compound  space group  method  net magnetic moment [μB/formula unit]
Zn₂MnO₄  #74  DFT-PBE  0.00
ScVNi₃Pt₃  #194  DFT-r2SCAN  0.30